Within DFT (PBEsol), LiBa3SrBi3O12 (space group R-3m) is found to have a cell volume (hexagonal axes) of 901.0 Å³, a number of atoms in the cell of 60 and a volume per atom of 15.02 Å³. Co6NiGe2Si2 (space group P3m1) was studied in DFT (PBEsol), where its cell volume equals 124.1 Å³ and its number of atoms in the cell equals 11.